Simulation summary

Formula  Symmetry  Theory  Elastic constant C44 [GPa]  Elastic constant C55 [GPa]  Elastic constant C66 [GPa]
Tb3Ir3Ga8  Immm  DFT-r2SCAN  59.9  86.4  55.7